{"formula": "AgCrTeF₂", "sg": "P4/mmm, #123", "case": "at 300 K", "xc": "r2SCAN", "ω at 50% κ_ph accumulation [cm^-1]": 107, "ω at 90% κ_ph accumulation [cm^-1]": 257}
{"formula": "Mn₃(PO₄)₂", "sg": "P2₁/c, #14", "case": "neutral vacant P site, P-rich", "xc": "r2SCAN+U", "defect formation energy [eV]": 10.10}